Simulation summary

Q: What does HSE give for Pt7I8Br6 in P1?
A: The calculated electronic band gap is 0.32 eV.

Task: estimate the r²SCAN result for Zr41Ca27Hf23Cu9 glass (remark: a learned potential made the glass; the alloy has partly unmixed).
Answer: cv (harmonic, 500 K) 0.259 J/g·K and cv (harmonic, 600 K) 0.260 J/g·K

Q: What does mBEEF give for ZrNiSi in No. 189?
A: The DOS within ~0.2 eV of EF is 0.490 states/eV per atom.

Q: What does r2SCAN+U give for chromium metaphosphate in No. 14?
A: The first-order pressure coefficient of the electronic gap is 66.6 meV/GPa, the calculated change in band gap per unit volumetric strain is -3.57 eV, the calculated aV (lowest direct gap) is -3.57 eV, the d ln μ/d ln V of the magnetic moment μ is 0.01 and the inverse volume compressibility is 53.5 GPa.

Q: What does r²SCAN give for Cr3GaN in No. 115?
A: The compression modulus is 128 GPa.

Task: estimate the r²SCAN result for LiBaErS3 in No. 63 (remark: 4f levels left out).
Answer: calculated minimum direct energy gap 2.39 eV

Task: estimate the rSCAN result for SnAlF5 in Immm (remark: doubtful: it includes the strain energy of another functional's geometry).
Answer: heat of formation -3.20 eV/atom

Task: estimate the DD-RSH-CAM result for carbon-site nitrogen in rhombohedral boron carbide (Wyck. 6c, x/a = 0, y/b = 0, z/c = 0.11).
Answer: (0/1+) defect level above the top of the valence band 1.53 eV, (0/1+) defect level below the bottom of the conduction band 1.14 eV, (1-/0) defect level above the top of the valence band 2.59 eV and (1-/0) defect level below the bottom of the conduction band 0.08 eV

Task: estimate the r²SCAN result for FrLiHgS2 in No. 119 (remark: without LO-TO splitting).
Answer: ω_max(Γ) 292 cm-1

Task: estimate the r²SCAN result for Mn6CoRu in No. 65.
Answer: real part of the dielectric constant at a wavelength of 633 nm 9.1 and ε″(633 nm) 28

Q: What does r2SCAN+rVV10 give for AgF2 in Pbcn?
A: The modulus of rigidity (G) is 20.3 GPa, the elastic modulus (E) is 52.6 GPa, the Poisson's ratio is 0.29, the volumetric mass density is 6.25 g/cc, the inverse volume compressibility is 36.9 GPa and the universal elastic anisotropy (AU) is 2.0.
Measurements on AgF2 (orthorhombic, Pbca) find a density of 5.942 g/cm³.

Task: estimate the r²SCAN result for FrY3F10 in No. 225.
Answer: formation energy relative to the convex hull 0.0 meV/atom, volumetric mass density 5.59 g/cc and SOC-corrected formation energy -4.265 eV/atom

Q: What does HSE give for RbLiZnO2 in No. 119?
A: The calculated minimum direct energy gap is 4.03 eV and the calculated band gap with SOC is 3.93 eV.

Task: estimate the r2SCAN with HSE06 band edges result for InGaAs2(110) contacted by In (remark: this method failed a lab check: a barrier's change between two contacts on one III–V crystal; this method failed a lab check: a barrier's change between two nitrides or other such compounds on Si or Ge).
Answer: n-type Schottky barrier height 0.104 eV and p-type Schottky barrier height 0.415 eV

Q: What does r²SCAN give for hcp Ir in P63/mmc?
A: The elastic constant C11 is 651 GPa, the elastic constant C12 is 217 GPa, the elastic constant C13 is 254 GPa, the elastic constant C33 is 634 GPa and the elastic constant C44 is 94.6 GPa.

Q: What does r²SCAN give for La2PtAu3Zn4 in P-4m2?
A: The average volume of lanthanum atoms by Bader partitioning is 22.5 Å^3, the average volume of platinum atoms by Bader partitioning is 24.1 Å^3, the average volume of gold atoms by Bader partitioning is 25.8 Å^3 and the average volume of zinc atoms by Bader partitioning is 14.4 Å^3.

Q: What does r²SCAN give for Fe2VGa in Fm-3m?
A: The ratio of bulk modulus to shear modulus is 1.64, the speed of longitudinal sound waves is 6.03 km s⁻¹, the S-wave velocity VS is 3.50 km s⁻¹, the Debye velocity is 3.88 km s⁻¹, the characteristic Debye temperature Θ is 502 K and the κ_min is 1.4 W/mK.

Q: What does r²SCAN give for a (1 0 0) slab of Ga3Si6P3N16 in No. 1?
A: The surface formation energy is 2.17 J/m2.

Task: estimate the r²SCAN result for Cr2Co21B6 in No. 225.
Answer: elastic constant C11 310 GPa, elastic constant C12 163 GPa and elastic constant C44 113 GPa

Q: What does r²SCAN give for MnRuIr2 in No. 139?
A: The main component Vzz of the EFG tensor at Mn is -0.55 ×10²¹ V/m², the asymmetry parameter η of the Mn EFG tensor is 0.00, the absolute value of the nuclear quadrupole coupling constant of manganese is 4.37 MHz and the highest nuclear quadrupole resonance frequency of manganese is 1.31 MHz.

Q: What does r²SCAN give for SrCa2Cu2 in No. 127?
A: The imaginary part of the interband dielectric function at 3 eV is 4.7 and the imaginary part of the interband dielectric function at 5 eV is 2.7.

Task: estimate the r2SCAN shifted to the HSE06 gap result for Rb(H2SO4)(HSO4) in No. 14.
Answer: direct absorption edge (α = 1 μm⁻¹) 8.97 eV, calculated absorption onset relative to the band gap 1.24 eV, direct absorption edge (α = 10 μm⁻¹) 9.80 eV, direct absorption coefficient at 589 nm 0.00 per μm and η_max of an ideal 0.5 μm thick solar cell (direct transitions only) 0.0 %

Q: What does r2SCAN+rVV10 give for the random-alloy phase of Al0.622In0.378As in No. 216?
A: The average volume per atom is 24.6 Å^3/atom.

Task: estimate the r²SCAN result for Ca5Rh2Au2 in Cmce.
Answer: number of electrons in occupied 4d states per Rh atom 9.0, occupied Rh 4d band center relative to the Fermi level -1.68 eV, number of electrons in occupied 5d states per Au atom 9.9 and occupied Au 5d band center relative to the Fermi level -4.75 eV